DFT results

formula & symmetry & method & remark & result \\
\hline
tetrafluorogermane & No. 15 & PET-MAD-S 1.6+D3(BJ) (machine-learned potential) & - & unit-cell volume (Z = 4) 275.0 Å³ \\
scheelite-type hafnium(IV) silicate & No. 88 & r²SCAN & - & unit-cell volume 233.0 Å³; number of formula units Z 4 \\
ordered Ba$_{0.25}$Ca$_{0.75}$Se & No. 74 & HSE06 & - & unit-cell volume 931.1 Å³; number of atoms in the cell 32 \\
ZrSi6C5Ge2 & R3m & PBEsol & - & unit-cell volume (hexagonal axes) 569.7 Å³; number of formula units Z 3 \\
PrOsSi & P4/nmm & r²SCAN & - & unit-cell volume 127.1 Å³; number of atoms in the cell 6 \\
Fe2PdMn3Ni9 & Imm2 & PET-OMat-S (machine-learned potential) & - & unit-cell volume 352.4 Å³; number of formula units Z 2; volume per atom 11.75 Å³ \\
calcium yttrium germanide CaY$_{2}$Ge$_{2}$ & No. 127 & r²SCAN & - & unit-cell volume 247.4 Å³; number of atoms in the cell 10 \\
BeCP$_{2}$ & No. 122 & LAK & - & unit-cell volume (Z = 8) 624.8 Å³ \\
molybdenum tungsten sulfide MoWS$_{4}$ & No. 187 & GFN1-xTB (tight binding) & doubtful: it relaxed to a cell whose proportions differ from the given one's by over 8% & unit-cell volume 103.8 Å³; number of formula units Z 1 \\
barium platinum oxide Ba$_{2}$PtO$_{3}$ & No. 71 & r²SCAN & - & unit-cell volume 211.7 Å³; number of atoms in the cell 12 \\
Na3Ag2Cl5 & C2/m & AM05 & - & unit-cell volume 434.1 Å³; number of atoms in the cell 20; volume per atom 21.71 Å³ \\
scandium lead nitride Sc$_{3}$Pb$_{2}$N$_{2}$ & No. 166 & r²SCAN+rVV10 & - & unit-cell volume (hexagonal axes, 21 atoms) 382.8 Å³; volume per atom 18.23 Å³ \\